Calculated properties

Compound & Symmetry & Theory & Result \\
\hline
TiIrCoAl & F-43m & r²SCAN & unit-cell volume 215.1 Å³; number of formula units Z 4; volume per atom 13.44 Å³ \\
V2HfCr3Te6 & P-31m, No. 162 & r²SCAN+rVV10 & volume of the unit cell 283.3 Å³; number of atoms in the cell 12; volume per atom 23.61 Å³ \\
Cu2NI & I-4m2 & LDA & volume of the unit cell (8 atoms) 148.5 Å³; volume per atom 18.57 Å³ \\
ZnSc2O & R-3m & LDA & conventional cell volume (hexagonal axes) 172.2 Å³; number of atoms in the cell 12 \\
GaTlOSe & Pmm2, No. 25 & GGA-PBEsol & volume of the conventional unit cell 88.55 Å³; number of formula units Z 1 \\
Zr4CN3 & R-3m & PET-MAD-S 1.6 (machine-learned potential) & volume of the unit cell (hexagonal axes) 297.4 Å³; number of formula units Z 3 \\
TaMoC2 & Imm2 & PET-OMAD-S (machine-learned potential) & unit cell volume (8 atoms) 85.75 Å³; volume per atom 10.72 Å³ \\
Ga2Cu2Ge & P-3m1, No. 164 & HISS & unit cell volume (Z = 1) 78.62 Å³ \\